Calculated properties

Si on P's site in GaAl2P3 (Cmc21) was studied in the study of a defect in HSE06 (with r²SCAN's lattice and size correction), where its HSE06 acceptor ionisation energy of the defect, measured from the top of the valence band equals 0.49 eV and its deepest defect transition level measured from the nearer of the VBM and CBM (HSE06) equals 0.49 eV.

V₂TaNbC₄ (Pmm2, #25) was studied in DFT (PBEsol), where its ΘD (elastic) equals 760.3 K.

Within DFT (r2SCAN), Y₂Au (Pnma, #62) is found to have a density ρ of 7.85 g/cm^3, a formation energy with respect to competing phases of -47 meV atom⁻¹, a cohesive energy of 4.60 eV/atom and a density of states at the Fermi level of 0.84 per eV per atom.

Within DFT (r2SCAN), Ca₂Zn₇In (P-4m2, #115) is found to have an elastic constant C11 of 90.7 GPa, an elastic constant C12 of 31.4 GPa, an elastic constant C13 of 55.5 GPa, an elastic constant C33 of 81.2 GPa, an elastic constant C44 of 27.7 GPa and an elastic constant C66 of 26.3 GPa.